DFT results

At the GGA-PBEsol level, KNi2In9 (P6/mmm) shows a volume of the conventional unit cell of 281.9 Å³ and a number of atoms in the cell of 12.